Simulation summary

HSE06 gives PdAg$_{3}$F$_{8}$ (R-3m, No. 166) a sizes of the largest moments within atomic spheres (Ag) of 0.23 μB and a sizes of the largest moments within atomic spheres (F) of 0.13 μB.